DFT results

With SevenNet-l3i5 (machine-learned potential), we obtain for CsIBr2 (R-3m) a unit-cell volume (hexagonal axes) of 520.2 Å³, a number of formula units Z of 3 and a volume per atom of 43.35 Å³.
With HSE, we obtain for zircon ScVO4 a unit-cell volume (24 atoms) of 281.6 Å³.
With HSEsol, we obtain for CsLuCdTe3 (Cmcm) a unit-cell volume of 862.6 Å³, a number of atoms in the cell of 24 and a volume per atom of 35.94 Å³.
Calculations on alpha-Sn (Fd-3m) with GFN1-xTB (tight binding) yield a unit-cell volume (8 atoms) of 275.5 Å³ and a volume per atom of 34.43 Å³.
Calculations on α-Ti (P6_3/mmc) with optB86b-vdW yield a unit-cell volume (2 atoms) of 33.83 Å³ and a volume per atom of 16.92 Å³.
With r²SCAN, we obtain for TiCrSi4 (F222) a unit-cell volume of 309.8 Å³, a number of formula units Z of 4 and a volume per atom of 12.91 Å³.
Calculations on TiFeGe (Pnma) with r²SCAN yield a unit-cell volume of 171.5 Å³, a number of formula units Z of 4 and a volume per atom of 14.29 Å³.
Calculations on LaRhCuGe2 (I-4m2) with r²SCAN yield a unit-cell volume of 185.4 Å³ and a number of atoms in the cell of 10.